{"formula": "GeSiO₄", "sg": "P321, #150", "xc": "SevenNet-l3i5 (machine-learned potential)", "volume of the conventional unit cell [Å³]": 206.7, "number of formula units Z": 2, "volume per atom [Å³]": 17.23}
{"formula": "Sr₂GdRuO₆", "sg": "P2₁/c, #14", "xc": "DFT-r2SCAN", "volume of the conventional unit cell [Å³]": 278.4, "number of atoms in the cell": 20, "volume per atom [Å³]": 13.92}
{"formula": "Au₆Cu₃Ga₂", "sg": "P1̄, #2", "xc": "DFT-r2SCAN", "cell volume [Å³]": 172.8, "number of atoms in the cell": 11}
{"formula": "chalcopyrite TlCuS₂", "sg": "I4̄2d, #122", "xc": "DFT-r2SCAN", "unit-cell volume (Z = 4) [Å³]": 356.5}
{"formula": "ordered Zr₀.₂₅Ti₀.₇₅N", "sg": "Cmmm, #65", "xc": "PET-OMat-S (machine-learned potential)", "cell volume (16 atoms) [Å³]": 164.6}
{"formula": "Pt₄S₃Se₅", "sg": "Pm, #6", "xc": "rVV10", "unit cell volume [Å³]": 250.8, "number of formula units Z": 1, "volume per atom [Å³]": 20.90}
{"formula": "Ba₃Ta₄O₁₂", "sg": "P4/mmm, #123", "xc": "DFT-r2SCAN", "unit cell volume (76 atoms) [Å³]": 1050, "volume per atom [Å³]": 13.81}
{"formula": "CsIrHF6", "sg": "P1", "xc": "DFT-r2SCAN", "volume of the conventional unit cell [Å³]": 149.3, "number of formula units Z": 1}
{"formula": "Y₂Sb₄O₈BrCl", "sg": "I4/mmm, #139", "xc": "DFT (LDA)", "unit cell volume [Å³]": 489.1, "number of formula units Z": 2, "volume per atom [Å³]": 15.28}
{"formula": "KFe₂(PO₄)₂", "sg": "R3̄, #148", "xc": "DFT-r2SCAN", "unit cell volume (hexagonal axes, 39 atoms) [Å³]": 511.7, "volume per atom [Å³]": 13.12}
{"formula": "ordered Cd₀.₅Hg₀.₅Se", "sg": "I4̄2d, #122", "xc": "vdW-DF3-opt2", "unit-cell volume [Å³]": 471.4, "number of atoms in the cell": 16}
{"formula": "AcHf₂N₃", "sg": "P3̄m1, #164", "xc": "DFT-r2SCAN", "cell volume V (Z = 1) [Å³]": 84.18, "volume per atom [Å³]": 14.03}
{"formula": "Ti₂CoIr₃", "sg": "Pmn2₁, #31", "xc": "DFT-PBEsol", "unit cell volume [Å³]": 164.5, "number of formula units Z": 2, "volume per atom [Å³]": 13.71}
{"formula": "CdGa₄As₄S", "sg": "R3m, #160", "xc": "HSE06+D3", "cell volume (hexagonal axes, 30 atoms) [Å³]": 674.7, "volume per atom [Å³]": 22.49}
{"formula": "NaCu₃SSe", "sg": "P3m1, #156", "xc": "r²SCAN+SOC", "unit cell volume (Z = 1) [Å³]": 130.2}
{"formula": "B1 ScN", "xc": "PBE+SOC", "cell volume [Å³]": 92.18, "number of atoms in the cell": 8}